With WC, we obtain for Sr$_{2}$BiI (P4/mmm) an elastic modulus C$_{44}$ of 8.77 GPa, a Hill-averaged Poisson ratio of 0.284, a polycrystalline P-wave velocity of 3.078 km/s, an aggregate shear-wave velocity V$_{S}$ of 1.690 km/s and an elastic-constant Debye temperature T$_{D}$ of 167.5 K.